Calculated properties

At the GFN1-xTB (tight binding) level, Rh shows a cell volume (4 atoms) of 56.99 Å³.
At the HSE06+D3(BJ) level, Ga4 S3 Se1 [Cm] shows a cell volume of 345.8 Å³, a number of formula units Z of 2 and a volume per atom of 21.61 Å³.
At the rev-vdW-DF2 level, Pd1 Se3 Si1 [C2/m] shows a cell volume (20 atoms) of 478.6 Å³.
At the PBE+U level, Co1 F4 Li1 [Pnc2] shows a cell volume (12 atoms) of 133.3 Å³ and a volume per atom of 11.11 Å³.